Calculated properties

MgPd2As (Pnma) was studied in DFT (r2SCAN), where its energy above the hull (EAH) equals 15 meV per atom, its cohesive energy equals 3.77 eV/atom, its density of states at the Fermi level equals 0.27 per eV per atom, its bare Sommerfeld coefficient equals 2.52 mJ/(mol K²) and its crystal density equals 7.78 g/cm³.